crystal & space group & method & B_0 [GPa] \\
\hline
InAuMgCa & Cmc2₁, No. 36 & DFT-r2SCAN & 57 \\